Simulation summary

According to HSE06, Nb₂Au [P4/nmm, #129] has a cell volume V of 105.9 Å³, a number of formula units Z of 2 and a volume per atom of 17.65 Å³.